Within DFT-PBEsol, GeSi5N8 [Pm] is found to have a volume of the unit cell of 152.3 Å³ and a number of formula units Z of 1.